Q: What does MACE-MPA-0 (machine-learned potential) give for Pt2La2SbAs (C2/m, #12) (remark: doubtful: the cell and its end members may not have kept one structure)?
A: The energy of mixing from LaPtAs and LaPtSb in the P63/mmc structure is 6.952 meV/atom.